Calculated properties

Within r²SCAN, Ba2Ir2Ge2B (C2/m) is found to have a permittivity at 633 nm (ε1) of 4.3 and a permittivity at 633 nm (ε2) of 10.
TmMnO3 (Pnma) was studied in r²SCAN+U, where its net moment without 4f moments equals 4 μB per formula unit and its magnetisation without 4f moments equals 0.85 T.
Within rev-vdW-DF2, AlSbSe4 (P2/m) is found to have a density of states within about 0.2 eV of the Fermi level of 0.439 states/eV per atom.
gadolinium thiophosphate (GdPS4) (I41/acd) (600 K) was studied in r²SCAN, where its frequency below which heat is carried (50%) equals 29 cm-1 and its frequency below which heat is carried (90%) equals 60 cm-1.
Eu2ZnAl7 (P4mm) was studied in r²SCAN, where its mean Bader basin volume (Eu) equals 20.7 Å³, its mean Bader basin volume (Zn) equals 25.7 Å³ and its mean Bader basin volume (Al) equals 19.4 Å³.
Within r²SCAN, CuPtTeO6 (C2/c) is found to have an energy above hull of 22 meV/atom, a cohesive energy of 4.01 eV/atom, a density of 7.87 g/cm³ and a formation energy with spin-orbit coupling of -0.802 eV/atom.
Mn3CrS8 (R-3m) was studied in r²SCAN+rVV10, where its bulk modulus equals 36 GPa.
Free carriers (electrons) in marcasite-type cobalt diarsenide was studied in HSE06 + SOC, where its Seebeck coefficient at 300 K (doping 1e+18 per cm³) equals -2 μV/K, its Seebeck coefficient at 300 K (doping 1e+19 per cm³) equals -2 μV/K, its Seebeck coefficient at 300 K (doping 1e+20 per cm³) equals -2 μV/K and its Seebeck coefficient at 300 K (doping 1e+21 per cm³) equals -3 μV/K.
Within r²SCAN, Sr2Pd4InSb3 (P-4m2) is found to have a density of 7.74 g/cm³.
LaSi2Ge3 (Imm2) was studied in PET-OMAD-S (machine-learned potential), where its shear modulus (Hill average) equals 47.80 GPa, its Young's modulus (Hill average) equals 118.8 GPa, its highest zone-centre vibration of the computed cell equals 301.7 cm⁻¹, its energy of mixing from LaGe5 and LaSi5 in the Immm structure equals 2.831 meV/atom, its Poisson's ratio (Hill average) equals 0.242 and its longitudinal speed of sound in a polycrystal equals 4.879 km/s.
Fe2Se3S (Pm) was studied in r²SCAN, where its mean Bader basin volume (Fe) equals 10.0 Å³, its mean Bader basin volume (Se) equals 18.9 Å³ and its mean Bader basin volume (S) equals 17.6 Å³.
Within r²SCAN+rVV10, Hg3Bi2P4 (Cm) is found to have a computed band gap of 0.00 eV.
MoMnRh6 (P4/mmm) was studied in r²SCAN, where its mean Bader basin volume (Mo) equals 12.3 Å³, its mean Bader basin volume (Mn) equals 10.0 Å³ and its mean Bader basin volume (Rh) equals 14.8 Å³.
YVFe2 (P4/mmm) was studied in r²SCAN, where its magnetisation equals 0.48 T and its spin polarisation at Fermi level equals -45 %.
Within r²SCAN, Ba2TbOsO6 (Fm-3m) (remark: 4f levels left out) is found to have an energy above hull of 0.0 meV/atom, a density of 8.08 g/cm³, a net moment without 4f moments of 0.00 μB per formula unit and a formation energy with spin-orbit coupling of -2.764 eV/atom.
Y3AgSiS7 (P63) (at 600 K) was studied in r²SCAN, where its lattice thermal conductivity equals 0.99 W/(m K), its isotopically pure lattice thermal conductivity equals 1.0 W/(m K), its lattice thermal conductivity in 100 nm grains equals 0.91 W/(m K), its lattice thermal diffusivity equals 0.51 mm²/s, its isochoric heat capacity equals 1.95 MJ/(m³ K) and its heat capacity weighted anharmonic linewidth percent of frequency equals 5.3.
CsCe2AgS5 (I4/mcm) was studied in r²SCAN+rVV10, where its energy above hull equals 66 meV/atom, its cohesive energy equals 4.77 eV/atom and its density equals 5.13 g/cm³.
Within r²SCAN, CrMn2Rh (P4/mmm) is found to have a net moment of 1.17 μB per atom.
Within rev-vdW-DF2, NdZnI (P-3m1) is found to have an energy of formation of -0.87 eV per atom.
Within r²SCAN + SOC, holes in Y3CuSiS7 (P63) is found to have a Seebeck coefficient at 600 K (doping 1e+18 per cm³) of 678 μV/K, a Seebeck coefficient at 600 K (doping 1e+19 per cm³) of 480 μV/K, a Seebeck coefficient at 600 K (doping 1e+20 per cm³) of 284 μV/K and a Seebeck coefficient at 600 K (doping 1e+21 per cm³) of 105 μV/K.
Within MACE-MPA-0 (machine-learned potential), Hf3AuAl3Si2 (P-62m) (remark: without LO-TO splitting) is found to have a top optical phonon of 357 cm⁻¹.
Within r²SCAN, Sr3NiPt5 (R-3m) is found to have a volume of 19.5 Å³ per atom.
ZrSi2-type titanium digermanide was studied in r²SCAN, where its nearest neighbours (Ge–Ge) equals 2.54 Å and its nearest neighbours (Ti–Ge) equals 2.67 Å.
AgCoF3 (P-1) was studied in r²SCAN+U, where its energy above hull equals 40 meV/atom and its density equals 5.35 g/cm³.
Within HSE06, MgPuBr6 (P-31m) is found to have a computed least direct gap of 2.04 eV.
Cs3CaHg2Br9 (P-3m1) was studied in r²SCAN+rVV10, where its mean Bader basin volume (Cs) equals 40.5 Å³, its mean Bader basin volume (Ca) equals 13.2 Å³, its mean Bader basin volume (Hg) equals 20.3 Å³ and its mean Bader basin volume (Br) equals 38.6 Å³.
Within r²SCAN, LuAuGe (P63mc) is found to have an energy of formation of -0.82 eV per atom.
Free carriers (electrons) in Ag3CuIn4Te8 (P-4) was studied in HSE06 + SOC, where its highest power factor over relaxation time (with a coefficient of at least 100 microvolt per K, 600 K) equals 2.9 ×10¹⁰ W/(m K² s) and its highest power factor over relaxation time (with a coefficient of at least 100 microvolt per K, 900 K) equals 6.8 ×10¹⁰ W/(m K² s).
Within r²SCAN+rVV10, C5H3NO5 (C2/c) is found to have a mean Bader basin volume (C) of 8.8 Å³, a mean Bader basin volume (H) of 4.2 Å³, a mean Bader basin volume (O) of 15.9 Å³ and a mean Bader basin volume (N) of 6.8 Å³.
Within r²SCAN, La2TiN3H (Immm) is found to have an electron mass (along b) of 0.13 m_e, an electron mass (along a) of 0.75 m_e and an electron mass (along c) of 6.1 m_e.
Within BLYP, Mg2Sc2Ag3 (R-3m) (remark: doubtful: it includes the strain energy of another functional's geometry) is found to have an energy of formation of -0.23 eV per atom.
Within r²SCAN+rVV10, Na3LiU2Se6 (C2/m) is found to have an energy of formation of -1.52 eV per atom.